DFT results

Q: What does r²SCAN+rVV10 give for trigonal KErSnBr6 (P312)?
A: The unit-cell volume (9 atoms) is 322.3 Å³ and the volume per atom is 35.81 Å³.

Task: estimate the DFT (r2SCAN) result for hexagonal HgInSe (P-6m2).
Answer: unit-cell volume 197.2 Å³ and number of formula units Z 2

Q: What does DFT (r2SCAN) give for monoclinic LaMg2Cu2 (C2/m)?
A: The unit-cell volume is 217.6 Å³, the number of atoms in the cell is 10 and the volume per atom is 21.76 Å³.

Q: What does MS2 give for monoclinic Na2Ti3O7 (P2_1/m)?
A: The unit-cell volume (Z = 2) is 289.2 Å³ and the volume per atom is 12.05 Å³.

Q: What does DFT (r2SCAN) give for Cs2Cu3ZrF12 (R-3m)?
A: The unit-cell volume (hexagonal axes) is 907.7 Å³ and the number of formula units Z is 3.

Task: estimate the DFT (r2SCAN) result for orthorhombic Zr3PdAu5Al3 (Imm2).
Answer: unit-cell volume 427.8 Å³ and number of atoms in the cell 24

Task: estimate the optB86b-vdW result for orthorhombic ScOCl (Pmmn).
Answer: unit-cell volume (Z = 2) 111.2 Å³ and volume per atom 18.53 Å³

Q: What does DFT (r2SCAN) give for cubic Y31NbAg32 (Im-3m)?
A: The unit-cell volume is 3022 Å³ and the number of formula units Z is 2.

Task: estimate the PET-OMAD-S (machine-learned potential) result for tetragonal Li2InGaSe4 (I-42m).
Answer: unit-cell volume 374.2 Å³ and number of formula units Z 2

Q: What does DFT (r2SCAN) give for orthorhombic NaBiSn2O6 (Imm2)?
A: The unit-cell volume (20 atoms) is 255.3 Å³ and the volume per atom is 12.77 Å³.

Task: estimate the r²SCAN+rVV10 result for CsI2Br (Cmc21).
Answer: unit-cell volume (Z = 4) 723.7 Å³

Task: estimate the SevenNet-l3i5 (machine-learned potential) result for cubic RuW7 (Im-3m).
Answer: unit-cell volume 257.1 Å³, number of formula units Z 2 and volume per atom 16.07 Å³